formula & space group & functional & total magnetic moment per formula unit [μB] \\
\hline
LaTi$_{2}$Ga$_{4}$ & I4/mmm & r2SCAN & 0.00 \\
TaNbTe & P4/nmm & r²SCAN+rVV10 & 0.00 \\
Mn$_{3}$FeAl$_{4}$ & P4/mmm & LDA (VWN) & 5.97 \\
U2RuC2 & I4/mmm & r2SCAN & 0.00 \\